With r²SCAN, we obtain for Ge₃Si₂C₃ [Fmm2, orthorhombic] a volume of the conventional unit cell of 428.0 Å³ and a number of atoms in the cell of 32.
With r²SCAN+rVV10, we obtain for BiGaPo [R3̄m, rhombohedral] a volume of the conventional unit cell (hexagonal axes) of 609.7 Å³ and a number of atoms in the cell of 18.
Calculations on TcAgO₄ [I4₁/a, tetragonal] with SevenNet-l3i5 (machine-learned potential) yield a volume of the conventional unit cell of 347.3 Å³ and a number of formula units Z of 4.
Calculations on MgNi2Ga [P4/mmm] with GGA-PBEsol yield a volume of the conventional unit cell of 51.08 Å³ and a number of atoms in the cell of 4.
With MACE-MPA-0 (machine-learned potential), we obtain for Pb2TiSnO6 [P4/mmm] a volume of the conventional unit cell of 132.4 Å³ and a number of atoms in the cell of 10.
With r²SCAN+D3(BJ), we obtain for C₃H₃BrN₂O₃ [P2₁/m, monoclinic] a volume of the conventional unit cell (Z = 2) of 281.9 Å³ and a volume per atom of 11.75 Å³.
With LAK, we obtain for W₂BiSmO₉ [Pnma, orthorhombic] a volume of the conventional unit cell of 756.6 Å³, a number of formula units Z of 4 and a volume per atom of 14.55 Å³.
With PET-OMat-S (machine-learned potential), we obtain for MoW₂TiSi₈ [Pmmm, orthorhombic] a volume of the conventional unit cell of 165.0 Å³, a number of atoms in the cell of 12 and a volume per atom of 13.75 Å³.
Calculations on 1T-SiTe₂ with HSE06+D3(BJ) yield a volume of the conventional unit cell (Z = 1) of 76.31 Å³.
With GGA-PBE, we obtain for rhombohedral TiBaO₃ [R3m, rhombohedral] a volume of the conventional unit cell (hexagonal axes) of 203.1 Å³, a number of formula units Z of 3 and a volume per atom of 13.54 Å³.
With r²SCAN, we obtain for W₃P [I4̄2m, tetragonal] a volume of the conventional unit cell (32 atoms) of 465.3 Å³.
Calculations on Na₂RbH₃ [Immm, orthorhombic] with DFT-LDA yield a volume of the conventional unit cell (12 atoms) of 200.2 Å³ and a volume per atom of 16.68 Å³.
Calculations on Tl3AgTe2 [P21/c] with r²SCAN+rVV10 yield a volume of the conventional unit cell of 737.0 Å³ and a number of formula units Z of 4.
With r²SCAN, we obtain for Sc4SnCBi [Cmcm] a volume of the conventional unit cell of 601.7 Å³, a number of formula units Z of 4 and a volume per atom of 21.49 Å³.
With GGA-PBE, we obtain for Zn [P6/mmm] a volume of the conventional unit cell (3 atoms) of 46.96 Å³.
With DFT-LDA, we obtain for Al₅Ru₂Ti [Pmmm, orthorhombic] a volume of the conventional unit cell of 111.5 Å³ and a number of formula units Z of 1.
Calculations on InPd₅Sb [P4/mmm, tetragonal] with r²SCAN yield a volume of the conventional unit cell of 121.4 Å³ and a number of formula units Z of 1.
Calculations on L12 ScAl3 [Pm-3m] with GGA-PBE yield a volume of the conventional unit cell of 69.25 Å³ and a number of formula units Z of 1.
Calculations on MgBaTe₄ [P2₁/c, monoclinic] with GGA-PBE yield a volume of the conventional unit cell (Z = 2) of 438.3 Å³.
Calculations on Pd₄Ti₃ [R3̄, rhombohedral] with r²SCAN yield a volume of the conventional unit cell (hexagonal axes, 42 atoms) of 652.7 Å³.
With revPBE, we obtain for chalcopyrite SnZnAs₂ a volume of the conventional unit cell (16 atoms) of 444.6 Å³.
Calculations on AgBO₂ [I4̄2d, tetragonal] with MACE-MPA-0 (machine-learned potential) yield a volume of the conventional unit cell of 152.5 Å³, a number of formula units Z of 4 and a volume per atom of 9.534 Å³.
Calculations on Co₄Pd₃Pt [I4/mmm, tetragonal] with rMS-RPBEl yield a volume of the conventional unit cell of 210.6 Å³ and a number of atoms in the cell of 16.
Calculations on HfZr₃CN₃ [P4/mmm, tetragonal] with HSE yield a volume of the conventional unit cell (Z = 1) of 96.24 Å³ and a volume per atom of 12.03 Å³.